DFT results

When Ba4NiPt3Si4 [R3] is calculated with r²SCAN, the density ρ is 7.45 g/cc, the energy above the lowest-energy combination of other phases is 10 meV/atom, the cohesive energy (E_coh) is 4.98 eV atom⁻¹ and the DOS at E_F is 0.22 per eV per atom.